{"formula": "Cs2Al2Sb2O7", "sg": "P-3m1, #164", "xc": "AFQMC on cohesion (with the RPA's size correction)", "atomisation energy per atom calculated with AFQMC [eV/atom]": 4.92, "relative correlation contribution to the cohesive energy [%]": 39}
{"formula": "Bi2Sn2Te2S3", "sg": "P-3m1, #164", "xc": "AFQMC on cohesion (with the RPA's size correction)", "atomisation energy per atom calculated with AFQMC [eV/atom]": 3.283, "relative correlation contribution to the cohesive energy [%]": 70}